Calculated properties

According to r²SCAN+U+rVV10, RbKV$_2$Br$_8$ in No. 148 has a volume of the unit cell (hexagonal axes) of 1250 Å³ and a number of atoms in the cell of 36.
At the MACE-MPA-0 (machine-learned potential) level, Sr$_3$ZnO$_4$ in No. 38 shows a volume of the unit cell of 323.9 Å³ and a number of atoms in the cell of 16.
According to r2SCAN, ScZr2N3 in C2/m has a volume of the unit cell of 283.7 Å³ and a number of formula units Z of 4.
According to PBEsol, InAuCuBi in No. 156 has a volume of the unit cell (4 atoms) of 85.60 Å³.
At the HSE06 level, PbMn$_2$O$_6$ in No. 162 shows a volume of the unit cell of 94.77 Å³ and a number of atoms in the cell of 9.
At the PET-MAD-S 1.6 (machine-learned potential) level, CaBe$_2$As$_2$ in No. 164 shows a volume of the unit cell of 88.38 Å³ and a number of atoms in the cell of 5.
At the PBEsol level, Tl3TaS4 in I-43m shows a volume of the unit cell of 438.9 Å³, a number of formula units Z of 2 and a volume per atom of 27.43 Å³.
According to PET-OMat-S (machine-learned potential), PtPd$_2$NiSi$_2$ in No. 115 has a volume of the unit cell (Z = 1) of 89.78 Å³.